DFT results

* orthorhombic TiRu$_{2}$RhAl$_{2}$ (Cmmm): PBEsol frequency of the lowest Γ-point optical mode (negative values denote imaginary frequencies) 135.0 cm^-1
* tetragonal RaSr$_{3}$Br$_{8}$ (I4/mmm): r²SCAN+rVV10 V/N 34.9 Å³ per atom
* Sc3Cu4Au (P4/mmm): r²SCAN mean formation energy of a set of vacancies 1.23 eV
* cubic MgZn$_{7}$Se$_{8}$ (F-43m), zirconium on the magnesium site: DD-RSH-CAM (remark: further charges may be stable) zero-phonon line for hole capture in charge state +1 1.62 eV, relaxation energy E$_{rel}$ (hole capture, initial charge +1) 0.28 eV, avg. phonon energy (h⁺ capture at q = +1) 29 meV, lower bound on the Huang–Rhys factor S for hole capture in charge state +1 9.8, classical barrier for nonradiative hole capture in charge state +1 1.58 eV, luminescence band maximum for radiative capture of a hole by the defect with charge +1 1.34 eV